According to DFT-r2SCAN, TaNbCAs [P-3m1] has an energy above the ground-state hull of 28 meV per atom, an E_coh per atom of 6.93 eV per atom, a DOS at the Fermi level of 0.31 per eV per atom, a γ_band of 2.96 mJ/(mol K²), a calculated density of 10.48 g cm⁻³ and a formation energy per atom including spin-orbit coupling of -0.709 eV per atom. At the r2SCAN+rVV10 level, La2CoInBi [P4/mmm] shows an energy above the ground-state hull of 157 meV per atom, an E_coh per atom of 4.36 eV per atom, a DOS at the Fermi level of 0.46 per eV per atom, a γ_band of 5.45 mJ/(mol K²), a calculated density of 8.10 g cm⁻³ and a formation energy per atom including spin-orbit coupling of -0.623 eV per atom. At the DFT-r2SCAN level, Sr2Ir4GeAs3 [P-4m2] shows an energy above the ground-state hull of 69 meV per atom, an E_coh per atom of 5.11 eV per atom, a DOS at the Fermi level of 0.32 per eV per atom, a γ_band of 7.6 mJ/(mol K²), a calculated density of 11.05 g cm⁻³ and a formation energy per atom including spin-orbit coupling of -0.641 eV per atom. According to DFT-r2SCAN, the Pt-In compound Pt3In [I4/mmm, #139] has an energy above the ground-state hull of 33 meV per atom, an E_coh per atom of 5.26 eV per atom, a DOS at the Fermi level of 0.67 per eV per atom, a γ_band of 6.32 mJ/(mol K²), a calculated density of 17.88 g cm⁻³ and a formation energy per atom including spin-orbit coupling of -0.369 eV per atom. Measurements on Pt3In (Cu3Au type, Pm-3m) find a Sommerfeld coefficient of 8.28 mJ/(mol K²). Measurements on Pt3In (yixunite, Pm-3m) find a density of 18.33 g/cm³ (given as specific gravity). At the DFT-r2SCAN level, zirconium cobalt boride (ZrCo5B2) [Immm, #71] shows an energy above the ground-state hull of 157 meV per atom, an E_coh per atom of 5.46 eV per atom, a DOS at the Fermi level of 0.59 per eV per atom, a γ_band of 11.04 mJ/(mol K²) and a calculated density of 7.98 g cm⁻³. According to DFT-r2SCAN, the Sc-Ir-Ga compound ScIrGa2 [P21/m, #11] has an energy above the ground-state hull of 26 meV per atom, an E_coh per atom of 5.00 eV per atom, a DOS at the Fermi level of 0.55 per eV per atom, a γ_band of 5.16 mJ/(mol K²), a calculated density of 9.36 g cm⁻³ and a formation energy per atom including spin-orbit coupling of -0.790 eV per atom. At the DFT-r2SCAN level, SrRhPdSnSb [P4/nmm, #129] shows an energy above the ground-state hull of 8 meV per atom, an E_coh per atom of 4.22 eV per atom, a DOS at the Fermi level of 0.44 per eV per atom, a γ_band of 5.25 mJ/(mol K²), a calculated density of 7.94 g cm⁻³ and a formation energy per atom including spin-orbit coupling of -0.790 eV per atom. According to DFT-r2SCAN, nickel platinum germanide (Ni14PtGe) [Amm2, #38] has an energy above the ground-state hull of 51 meV per atom, an E_coh per atom of 4.70 eV per atom, a DOS at the Fermi level of 1.04 per eV per atom, a γ_band of 39.0 mJ/(mol K²), a calculated density of 10.19 g cm⁻³ and a formation energy per atom including spin-orbit coupling of -0.032 eV per atom.